| compound | symmetry | functional | result |
|---|---|---|---|
| AmZn5 | P6/mmm | r²SCAN | states at Fermi level with spin-orbit coupling 0.55 per eV per atom |
| Co3Pt | P4/mmm | r²SCAN | states at Fermi level with spin-orbit coupling 0.76 per eV per atom; cohesive energy with spin-orbit coupling 4.78 eV/atom |
| Rb3BiPu3S8 | R-3m | r2SCAN+rVV10 | states at Fermi level with spin-orbit coupling 0.75 per eV per atom |
| WRh4Pt4 | P1 | r²SCAN | states at Fermi level with spin-orbit coupling 1.01 per eV per atom; cohesive energy with spin-orbit coupling 5.64 eV/atom |
| Zr2AlSb3 | P-4m2 | r²SCAN | states at Fermi level with spin-orbit coupling 0.35 per eV per atom |
| Hf2Ni4ZnAl | P-3m1 | r²SCAN | states at Fermi level with spin-orbit coupling 0.65 per eV per atom; cohesive energy with spin-orbit coupling 4.96 eV/atom |
| TaPd6Sn | P4/mmm | r²SCAN | states at Fermi level with spin-orbit coupling 0.45 per eV per atom |
| ScMgAu2 | P4/mmm | r²SCAN | states at Fermi level with spin-orbit coupling 0.46 per eV per atom |
| Sc2IrSi2 | C2/m | r²SCAN | states at Fermi level with spin-orbit coupling 0.53 per eV per atom; cohesive energy with spin-orbit coupling 5.79 eV/atom |
| NbMnSb | F-43m | r²SCAN | states at Fermi level with spin-orbit coupling 0.34 per eV per atom |
| Y2Hf2N3 | C2/m | r²SCAN | states at Fermi level with spin-orbit coupling 0.29 per eV per atom; cohesive energy with spin-orbit coupling 6.61 eV/atom |
| Ni5AuAl6 | Cmmm | r²SCAN | states at Fermi level with spin-orbit coupling 0.34 per eV per atom |
| W2Ru5ZnB2 | P4/mbm | r²SCAN | states at Fermi level with spin-orbit coupling 0.33 per eV per atom; cohesive energy with spin-orbit coupling 6.19 eV/atom |
| Ca6Mg5Sn | Cmmm | r²SCAN | states at Fermi level with spin-orbit coupling 0.61 per eV per atom |
| Nb2CBi2 | R-3m | r2SCAN+rVV10 | states at Fermi level with spin-orbit coupling 0.46 per eV per atom |
| SrLaPt8B2 | P6/mmm | r²SCAN | states at Fermi level with spin-orbit coupling 0.29 per eV per atom |
| CuMnSnS4 | Imma | r²SCAN | states at Fermi level with spin-orbit coupling 0.29 per eV per atom |
| Hg2Cr2TiS6 | C2/m | r2SCAN+rVV10 | states at Fermi level with spin-orbit coupling 0.18 per eV per atom |
| LaRh2GeSb | P4/nmm | r²SCAN | states at Fermi level with spin-orbit coupling 0.55 per eV per atom |
| Ni6Cu5Sb | P2/m | r²SCAN | states at Fermi level with spin-orbit coupling 0.50 per eV per atom |
| PdSnSe2 | Pmn2_1 | r²SCAN | states at Fermi level with spin-orbit coupling 0.24 per eV per atom |
| Mg3Bi | P6_3/mmc | r²SCAN | states at Fermi level with spin-orbit coupling 0.39 per eV per atom |
| Ir4InBi12 | Im-3 | r2SCAN+rVV10 | states at Fermi level with spin-orbit coupling 0.34 per eV per atom |
| Pd7InBi2 | I4/mmm | r²SCAN | states at Fermi level with spin-orbit coupling 0.28 per eV per atom |
| Y6Ge2As3Te | C2/m | r2SCAN+rVV10 | states at Fermi level with spin-orbit coupling 0.30 per eV per atom |
| PdRh2Te6 | P-31m | r2SCAN+rVV10 | states at Fermi level with spin-orbit coupling 0.40 per eV per atom |
| Ti8WSn2 | Immm | r²SCAN | states at Fermi level with spin-orbit coupling 0.74 per eV per atom |
| Sr2Ag5Sn3 | Ibam | r²SCAN | states at Fermi level with spin-orbit coupling 0.36 per eV per atom |
| Hf3Fe2Ir | P4/mmm | r²SCAN | states at Fermi level with spin-orbit coupling 0.40 per eV per atom; cohesive energy with spin-orbit coupling 6.07 eV/atom |
| EuBiO2F | P2_1/m | r²SCAN | states at Fermi level with spin-orbit coupling 0.91 per eV per atom |
| Sc2TiIr3 | P4/mmm | r²SCAN | states at Fermi level with spin-orbit coupling 0.45 per eV per atom; cohesive energy with spin-orbit coupling 6.34 eV/atom |
| AmTl9Po6 | I4/m | r2SCAN+rVV10 | states at Fermi level with spin-orbit coupling 0.53 per eV per atom |